Calculated properties

We ran r2SCAN+U+rVV10 on CuAl2Br8 (C2/m) and found that its 3d-projected electron count per Cu site in the occupied bands is 9.5, its DOS-weighted average of E − E_VBM over occupied Cu 3d states is -3.33 eV, its 3p-projected electron count per Al site in the occupied bands is 1.6, its 4p-projected electron count per Br site in the occupied bands is 5.4 and its DOS-weighted average of E − E_VBM over occupied Br 4p states is -1.64 eV. We ran r²SCAN on CoBaP (Cmce, #64) and found that its 5p-projected electron count per Ba site in the occupied bands is 6.0, its occupied Ba 5p band centre relative to E_F is -13.81 eV, its 3d-projected electron count per Co site in the occupied bands is 8.0, its occupied Co 3d band centre relative to E_F is -1.87 eV, its 3p-projected electron count per P site in the occupied bands is 4.3 and its occupied P 3p band centre relative to E_F is -3.47 eV. When In9Sc2Y (P4/mmm, #123) is calculated with r²SCAN, the 4d-projected electron count per Y site in the occupied bands is 2.4, the occupied Y 4d band centre relative to E_F is -2.27 eV, the 3d-projected electron count per Sc site in the occupied bands is 2.0, the occupied Sc 3d band centre relative to E_F is -1.73 eV, the 5s-projected electron count per In site in the occupied bands is 1.1 and the occupied In 5s band centre relative to E_F is -5.63 eV. We ran r²SCAN on Al2CdTeO6 (C2/c, #15) and found that its 5p-projected electron count per Te site in the occupied bands is 1.8, its DOS-weighted average of E − E_VBM over occupied Te 5p states is -4.65 eV, its 2p-projected electron count per O site in the occupied bands is 5.2 and its DOS-weighted average of E − E_VBM over occupied O 2p states is -2.76 eV. When La2Cu3Ag (Fmmm) is calculated with r²SCAN, the 4d-projected electron count per Ag site in the occupied bands is 9.7 and the occupied Ag 4d band centre relative to E_F is -5.54 eV. When Pb2GeCl6 (P21/c, #14) is calculated with r2SCAN+rVV10, the 6s-projected electron count per Pb site in the occupied bands is 2.0, the DOS-weighted average of E − E_VBM over occupied Pb 6s states is -6.79 eV, the 6p-projected electron count per Pb site in the occupied bands is 1.2, the 4s-projected electron count per Ge site in the occupied bands is 2.0, the DOS-weighted average of E − E_VBM over occupied Ge 4s states is -5.56 eV and the 4p-projected electron count per Ge site in the occupied bands is 1.5. When CsGeH3 (Pnma) is calculated with r²SCAN, the 5p-projected electron count per Cs site in the occupied bands is 6.0, the DOS-weighted average of E − E_VBM over occupied Cs 5p states is -8.22 eV, the 4s-projected electron count per Ge site in the occupied bands is 1.5, the DOS-weighted average of E − E_VBM over occupied Ge 4s states is -6.85 eV, the 4p-projected electron count per Ge site in the occupied bands is 2.8 and the DOS-weighted average of E − E_VBM over occupied Ge 4p states is -2.02 eV. We ran r²SCAN on Ba3Li4As4 (Immm, #71) and found that its 5p-projected electron count per Ba site in the occupied bands is 6.0, its DOS-weighted average of E − E_VBM over occupied Ba 5p states is -13.34 eV, its 4s-projected electron count per As site in the occupied bands is 1.7, its DOS-weighted average of E − E_VBM over occupied As 4s states is -9.64 eV, its 4p-projected electron count per As site in the occupied bands is 4.7 and its DOS-weighted average of E − E_VBM over occupied As 4p states is -1.68 eV. We ran r²SCAN on PdMn2Sc3Ge3 (Amm2, #38) and found that its 4s-projected electron count per Ge site in the occupied bands is 1.4, its occupied Ge 4s band centre relative to E_F is -9.32 eV, its 4p-projected electron count per Ge site in the occupied bands is 3.5 and its occupied Ge 4p band centre relative to E_F is -3.10 eV. When Sc3Cu4Ga4 (Immm) is calculated with r²SCAN, the 3d-projected electron count per Sc site in the occupied bands is 1.8, the occupied Sc 3d band centre relative to E_F is -1.71 eV, the 3d-projected electron count per Cu site in the occupied bands is 9.7, the occupied Cu 3d band centre relative to E_F is -3.31 eV, the 4s-projected electron count per Ga site in the occupied bands is 1.3 and the occupied Ga 4s band centre relative to E_F is -6.63 eV. We ran r2SCAN+U on Na3CrSiO7C (P21/m, #11) and found that its 2p-projected electron count per O site in the occupied bands is 5.0 and its DOS-weighted average of E − E_VBM over occupied O 2p states is -3.53 eV. When W2Zr2C3 (C2/m, #12) is calculated with r²SCAN, the 4d-projected electron count per Zr site in the occupied bands is 2.9, the occupied Zr 4d band centre relative to E_F is -3.49 eV, the 5d-projected electron count per W site in the occupied bands is 4.8, the occupied W 5d band centre relative to E_F is -3.71 eV, the 2p-projected electron count per C site in the occupied bands is 3.3 and the occupied C 2p band centre relative to E_F is -4.51 eV.